Computed values

Task: estimate the r²SCAN result for Au$_{5}$In$_{2}$Sr (Immm).
Answer: hyperbolic spectral bandwidth Δ(ħω) 0.00 eV and avg. Im ε$_{inter}$ for λ from 800 to 2500 nm 44

Task: estimate the r²SCAN result for Zr3N4 (Pnma).
Answer: energy spacing of the two uppermost valence bands 0.17 eV

Q: What does r2SCAN+rVV10 give for BeZrTe (Cmmm)?
A: The electronic density of states N(E$_{F}$) with SO coupling is 0.26 per eV per atom.

Q: What does r2SCAN+U give for MgO$_{10}$V$_{4}$ (P-1) (at 300 kelvin)?
A: The force from third-order IFCs as % of that from second-order IFCs at classical thermal displacements is 14, the percentage of the inverse lifetime of heat-carrying phonons due to four-phonon collisions is 5 and the percentage of lattice thermal conductivity from wave-like tunnelling is 5.

Task: estimate the r2SCAN+rVV10 result for Ta(110) covered by trigonal Si$_{3}$N$_{4}$(10-10) (remark: this method missed its lab check).
Answer: bulk static dielectric constant of the film material along the film normal 7.84 and electronic contribution to the film material's bulk dielectric constant along the normal 4.07

Task: estimate the r²SCAN result for Fe$_{3}$MnPd$_{12}$ (P4/mmm).
Answer: bulk modulus B$_{0}$ 181 GPa

Task: estimate the r2SCAN + spin-orbit coupling result for holes in BaIn2Se2S2 (Cccm).
Answer: S at carrier concentration 1e+18 cm⁻³ and T = 600 K 631 μV/K, S at carrier concentration 1e+19 cm⁻³ and T = 600 K 434 μV/K, S at carrier concentration 1e+20 cm⁻³ and T = 600 K 247 μV/K and S at carrier concentration 1e+21 cm⁻³ and T = 600 K 102 μV/K

Q: What does HLE16 give for Fr2AgInCl6 (Fm-3m)?
A: The average high-frequency dielectric constant is 2.751, the static refractive index n(0) averaged over directions is 1.659 and the optical anisotropy Δn (n$_{e}$ − n$_{o}$) is 0.000.

Q: What does r2SCAN+rVV10 and r2SCAN give for beta-TeO2 (Pbca)?
A: The frequency of the most intense IR-active phonon is 558 cm-1, the highest infrared intensity among the vibrational modes is 621 km/mol, the combined IR intensity of all vibrational modes is 3030 km/mol and the highest polar LO phonon frequency is 773 cm-1.

Task: estimate the r2SCAN+rVV10 result for AtCsF (I4/mmm).
Answer: E$_{hull}$ 12 meV per atom, crystal density 5.80 g cm⁻³ and SOC-corrected formation energy -1.913 eV/atom

Task: estimate the r²SCAN result for Co$_{4}$Fe$_{5}$(310) surface (I4/mmm).
Answer: specific surface energy 2.89 J m-2

Task: estimate the r²SCAN result for Sc2Co3Al (R-3m).
Answer: first-neighbor distance r(Co–Co) 2.47 Å, shortest Co–Al distance 2.52 Å and shortest Sc–Co distance 2.88 Å

Q: What does HSE06 + spin-orbit coupling give for holes in orthorhombic germanium(II) selenide?
A: The S at carrier concentration 1e+18 cm⁻³ and T = 600 K is 650 μV/K, the S at carrier concentration 1e+19 cm⁻³ and T = 600 K is 452 μV/K, the S at carrier concentration 1e+20 cm⁻³ and T = 600 K is 261 μV/K and the S at carrier concentration 1e+21 cm⁻³ and T = 600 K is 99 μV/K.

Q: What does r²SCAN give for AlCo$_{2}$Fe (P4/mmm) (remark: metallic, and in good metals electrons carry most of the heat)?
A: The electronic thermal conductivity at 300 K from the Wiedemann–Franz law (PBEsol) is 81 W/mK, the K/μ is 1.66, the longitudinal sound velocity is 7.01 km s⁻¹, the transverse sound velocity is 4.06 km s⁻¹, the Debye-averaged speed of sound is 4.50 km s⁻¹, the Debye temperature T$_{D}$ is 595 K and the minimum lattice thermal conductivity κ$_{min}$ is 1.7 W/mK.

Q: What does r²SCAN give for LaNi$_{4}$Si (Cmmm)?
A: The average Bader volume of La is 19.0 Å³, the average Bader volume of Ni is 13.0 Å³ and the average Bader volume of Si is 13.8 Å³.

Q: What does r²SCAN give for O$_{4}$PdTi (Cmmm) (at 300 kelvin)?
A: The median group velocity v$_{g}$ of the heat carriers in the most thermally resistive direction is 3.0 km s⁻¹ and the median relaxation time of heat-carrying phonons along the lowest-κ direction is 7.8 ps.

Q: What does r²SCAN give for ordered Sc$_{0.6}$In$_{0.4}$N (R-3m)?
A: The heat of formation is -1.25 eV/atom.

Q: What does r2SCAN + spin-orbit coupling give for Ba6BiP3 (P21/m) (remark: The undoped crystal's own electrons and holes change the coefficient by 10 μV/K or more up to 10¹⁸ per cm³ at 600 K and up to 10¹⁹ at 900 K, and the second set's often at heavier doping and lower temperature too. Those values hang on the gap, and on giving electrons and holes the same relaxation time. r2SCAN usually makes a gap too narrow. HSE06 gives these bands a gap of 0.78 eV)?
A: The zero-doping Seebeck coefficient at 300 K in the third most conductive principal direction is -500 μV/K, the zero-doping Seebeck coefficient at 600 K in the third most conductive principal direction is -319 μV/K and the zero-doping Seebeck coefficient at 900 K in the third most conductive principal direction is -290 μV/K.

Task: estimate the WC result for InCuAl2O4 (P-6m2) (-2.25% uniaxial strain along [11-20]).
Answer: strain-induced change in total energy 5.186 meV per atom and longitudinal stress in uniaxial tension (+) or compression (−) -6.977 GPa

Q: What does r²SCAN give for kagome Fe$_{3}$Sn$_{2}$ (R-3m)?
A: The ρλ figure of merit along the worst transport axis is 22.3 ×10⁻¹⁶ Ω m² and the transport spin polarization is 75 %.

Task: estimate the Stillinger-Weber (force field) result for ordered Cd$_{0.25}$Zn$_{0.75}$S$_{0.75}$Te$_{0.25}$ (Cm) (uniaxial [100] strain of +1.5%).
Answer: lowest Γ-point phonon frequency excluding acoustic modes (imaginary reported as negative) 76.65 cm-1

Task: estimate the r2SCANh result for BiIn$_{31}$N$_{32}$ (Pm-3m).
Answer: heat of formation 0.11 eV/atom

Q: What does PBEsol give for B$_{2}$Pt$_{3}$ (R-3c)?
A: The heat of formation is -0.24 eV/atom.

Task: estimate the MACE-MPA-0+D3(BJ) (machine-learned potential) result for Au$_{2}$Br$_{6}$Te (R-3).
Answer: heat of formation -0.40 eV/atom